Task: estimate the PET-OMat-S (machine-learned potential) result for Pt3NiGeSi3 (space group Pm, no. 6).
Answer: conventional cell volume 119.4 Å³ and number of atoms in the cell 8

Task: estimate the SevenNet-0 (machine-learned potential) result for MgHfN2 (space group P3m1).
Answer: conventional cell volume 49.84 Å³ and number of formula units Z 1

Q: What does DFT (PBE) give for Al6P2Sb3As (space group Cm, no. 8)?
A: The conventional cell volume is 614.9 Å³ and the number of atoms in the cell is 24.

Task: estimate the r2SCAN+rVV10 result for Ta6Nb3Te2S3 (space group P21/m, no. 11).
Answer: conventional cell volume 525.8 Å³ and number of atoms in the cell 28

Task: estimate the PET-MAD-S 1.6+D3(BJ) (machine-learned potential) result for WMoS3Se (space group Pmc21, no. 26).
Answer: conventional cell volume 222.7 Å³ and number of formula units Z 2

Task: estimate the MACE-MPA-0 (machine-learned potential) result for Ti5Mo4Ru (space group P4/mmm, no. 123).
Answer: conventional cell volume 156.5 Å³, number of atoms in the cell 10 and volume per atom 15.65 Å³

Task: estimate the HSE12 result for A15 iron.
Answer: conventional cell volume (8 atoms) 102.9 Å³

Q: What does r2SCAN meta-GGA give for Ga4Sc2AlInO12 (space group P1, no. 1)?
A: The conventional cell volume (20 atoms) is 228.3 Å³.